First-principles data

monoclinic Rh<sub>2</sub>SbAsSe<sub>2</sub> (space group P2<sub>1</sub>, #4) by PBEsol -> unit cell volume (12 atoms) 221.4 Å³
hexagonal Pd<sub>2</sub>AsTe (space group P-6m2, #187) by MACE-MPA-0 (machine-learned potential) -> unit cell volume 80.29 Å³, number of formula units Z 1
Ra2P2Se6 (space group R-3m) by r2SCAN+rVV10 -> unit cell volume (hexagonal axes) 872.7 Å³, number of formula units Z 3
rhombohedral SrMgSSe (space group R3m, #160) by PBEsol -> unit cell volume (hexagonal axes, Z = 3) 278.4 Å³
Heusler MnCo<sub>2</sub>Si (space group Fm-3m, #225) by PBEsol -> unit cell volume 171.9 Å³, number of atoms in the cell 16, volume per atom 10.74 Å³
tetragonal Ag<sub>4</sub>TeSe<sub>5</sub> (space group I4/m, #87) by PET-OMat-S (machine-learned potential) -> unit cell volume 448.4 Å³, number of formula units Z 2, volume per atom 22.42 Å³
rhombohedral KTaS<sub>3</sub> (space group R3m, #160) by PET-MAD-S 1.6 (machine-learned potential) -> unit cell volume (hexagonal axes) 346.1 Å³, number of atoms in the cell 15, volume per atom 23.08 Å³
W4Fe (space group I4/m) by PBEsol -> unit cell volume (Z = 2) 148.6 Å³
tetragonal BaLaTi<sub>2</sub>N<sub>5</sub> (space group P4/mmm, #123) by PBEsol -> unit cell volume (9 atoms) 125.2 Å³
K2S2O7 (space group C2) by r²SCAN -> unit cell volume 366.1 Å³, number of formula units Z 2, volume per atom 16.64 Å³
orthorhombic BaCaGa<sub>3</sub> (space group Cmcm, #63) by r2SCAN+rVV10 -> unit cell volume (Z = 4) 553.4 Å³, volume per atom 27.67 Å³
CuPdAu7 (space group P-31c) by PET-OMAD-S (machine-learned potential) -> unit cell volume (Z = 2) 290.1 Å³
tetragonal PbFI (space group P4/nmm, #129) by PBEsol -> unit cell volume 157.1 Å³, number of atoms in the cell 6
rhombohedral GdYP<sub>2</sub> (space group R-3m, #166) by PET-OMat-S (machine-learned potential) -> unit cell volume (hexagonal axes) 278.7 Å³, number of formula units Z 3
trigonal PtSn<sub>4</sub> (space group P3<sub>1</sub>21, #152) by r²SCAN -> unit cell volume (15 atoms) 364.2 Å³
monoclinic LaYO<sub>3</sub> (space group C2/m, #12) by r²SCAN -> unit cell volume 298.0 Å³, number of formula units Z 4, volume per atom 14.90 Å³